DFT results

| Formula | System | Functional | Outer atoms move out from slab middle (F) [Å] |
|---|---|---|---|
| Ruddlesden-Popper Zn₂K₃F₇(101) surface | outermost layer half a layer of F, subsurface ZnF, F and K | r²SCAN | 0.04 |